{"compound": "Si7C", "space_group": "P-43m", "system": "(210) surface", "method": "r2SCAN meta-GGA", "surface energy [J/m²]": 1.3}
{"compound": "Fe2LuBC", "space_group": "#63", "system": "(111) slab", "method": "r2SCAN meta-GGA", "surface energy [J/m²]": 2.4}
{"compound": "Bi6LaCa", "space_group": "#123", "system": "(001) slab, a half-occupied layer of CaBi termination above 2 Bi", "method": "r2SCAN+rVV10", "surface energy [J/m²]": 0.7}
{"compound": "FeTaSi", "space_group": "#62", "system": "(100) slab, 6.1 Å thin film", "method": "r2SCAN meta-GGA", "surface energy [J/m²]": 3.0}
{"compound": "Cs2AgGaBr4Cl2", "space_group": "I4/mmm", "system": "(103) surface", "method": "r2SCAN+rVV10", "remark": "perhaps lowered by a distortion", "surface energy [J/m²]": 0.3}
{"compound": "In3AsS2", "space_group": "Immm", "system": "(010) surface", "method": "r2SCAN meta-GGA", "surface energy [J/m²]": 0.3}
{"compound": "Al3Co7", "space_group": "#12", "system": "(310) slab", "method": "r2SCAN meta-GGA", "surface energy [J/m²]": 2.5}
{"compound": "Al3Cu2Ni", "space_group": "#123", "system": "(110) slab, 10.4 Å thin film", "method": "DFT (PBEsol)", "surface energy [J/m²]": 1.3}
{"compound": "TlSr6Ag3Te14", "space_group": "P63/mcm", "system": "(10-12) surface", "method": "r2SCAN+rVV10", "surface energy [J/m²]": 0.5}
{"compound": "BaCu2Al", "space_group": "R-3m", "system": "(10-10) surface, 7.4 Å film", "method": "HSE06 hybrid DFT", "remark": "doubtful: it includes the strain energy of another functional's geometry", "surface energy [J/m²]": 1.0}
{"compound": "V5Se2S2", "space_group": "#12", "system": "(001) slab, 12.9 Å thin film", "method": "PET-OMat-S (machine-learned potential)", "surface energy [J/m²]": 0.5}
{"compound": "RhNa2F6", "space_group": "#162", "system": "(0001) slab, differently terminated", "method": "r2SCAN meta-GGA", "surface energy [J/m²]": 0.7}
{"compound": "SnC", "space_group": "#166", "system": "(11-20) slab, 7.1 Å thin film", "method": "r2SCAN meta-GGA", "surface energy [J/m²]": 0.5}
{"compound": "Al2BeS4", "space_group": "#121", "system": "(001) slab", "method": "r2SCAN meta-GGA", "surface energy [J/m²]": 0.7}
{"compound": "AlIr2Ge2", "space_group": "#164", "system": "(11-20) slab", "method": "r2SCAN meta-GGA", "surface energy [J/m²]": 1.2}
{"compound": "ZnCu2Au", "space_group": "#25", "system": "(110) slab, 8.7 Å thin film", "method": "HSE06 hybrid DFT", "remark": "doubtful: it includes the strain energy of another functional's geometry", "surface energy [J/m²]": 1.0}
{"compound": "Cd2Ca6As2S5", "space_group": "#166", "system": "(0001) slab", "method": "r2SCAN meta-GGA", "surface energy [J/m²]": 0.6}
{"compound": "AuPd6Nb", "space_group": "#123", "system": "(111) slab", "method": "r2SCAN meta-GGA", "surface energy [J/m²]": 1.8}
{"compound": "Cs2GeF2Cl4", "space_group": "#139", "system": "(100) slab, 10.5 Å thin film", "method": "DFT-LDA", "remark": "doubtful: it includes the strain energy of another functional's geometry", "surface energy [J/m²]": 0.2}
{"compound": "BiSnIn2", "space_group": "#99", "system": "(001) slab", "method": "r2SCAN+rVV10", "surface energy [J/m²]": 0.4}
{"compound": "CrV2Zr3As3", "space_group": "#139", "system": "(114) slab", "method": "DFT (PBEsol)", "surface energy [J/m²]": 1.7}
{"compound": "PbSiP2", "space_group": "I-42d", "system": "(101) surface", "method": "r2SCAN+rVV10", "surface energy [J/m²]": 0.6}
{"compound": "TiZnN2", "space_group": "#33", "system": "(010) slab, 9.7 Å thin film", "method": "r2SCAN+rVV10", "surface energy [J/m²]": 2.0}
{"compound": "ε-SnAg3", "space_group": "#59", "system": "(021) slab", "method": "RPBE", "surface energy [J/m²]": 0.4}
{"compound": "FeMn2Ge", "space_group": "#216", "system": "(100) slab", "method": "r2SCAN meta-GGA", "surface energy [J/m²]": 1.6}
{"compound": "SmRu2B2", "space_group": "Fddd", "system": "(101) surface", "method": "r2SCAN meta-GGA", "surface energy [J/m²]": 2.0}
{"compound": "SrO3", "space_group": "#41", "system": "(100) slab", "method": "r2SCAN meta-GGA", "surface energy [J/m²]": 0.6}
{"compound": "CoSi", "space_group": "P21/c", "system": "(10-2) surface, no spin", "method": "r2SCAN meta-GGA", "surface energy [J/m²]": 2.0}
{"compound": "BeSrSi", "space_group": "#194", "system": "(11-24) slab", "method": "r2SCAN meta-GGA", "surface energy [J/m²]": 1.0}
{"compound": "PtAgTeO6", "space_group": "#15", "system": "(001) slab, a half-occupied layer of Ag termination above 3 O", "method": "r2SCAN meta-GGA", "surface energy [J/m²]": 0.5}
{"compound": "Zr4C3", "space_group": "C2/m", "system": "(100) surface", "method": "r2SCAN meta-GGA", "surface energy [J/m²]": 1.4}
{"compound": "ordered Cd0.25Zn0.75O", "space_group": "#215", "system": "(110) slab", "method": "r2SCAN+rVV10", "surface energy [J/m²]": 1.2}